{"formula": "MgNi2O5B", "sg": "P2/m", "xc": "DFT (r2SCAN)", "formation energy [eV/atom]": -2.0}
{"formula": "Al2TaTi", "sg": "I4/mmm", "xc": "DFT (PBE)", "formation energy [eV/atom]": -0.3}
{"formula": "sodium tetrafluoroaluminate", "sg": "Cmcm", "xc": "r2SCAN+rVV10", "formation energy [eV/atom]": -3.6}
{"formula": "FeCo3P4", "sg": "Pmc21", "xc": "DFT (r2SCAN)", "formation energy [eV/atom]": -0.5}
{"formula": "AlLiK2H3F3", "sg": "R-3m", "xc": "r2SCAN+rVV10", "formation energy [eV/atom]": -2.0}
{"formula": "silver indium telluride", "sg": "Pmc2_1", "expt.": "AgInTe2 (I-42d): formation enthalpy = -123 kJ/mol, or -0.3187 eV/atom", "xc": "r2SCAN+rVV10", "formation energy [eV/atom]": -0.3}
{"formula": "SnCoFe", "sg": "P6_3/mmc", "xc": "DFT (PBE)", "formation energy [eV/atom]": 0.1}
{"formula": "D019 SnFe3", "sg": "P6_3/mmc", "xc": "DFT (PBE)", "formation energy [eV/atom]": 0.0}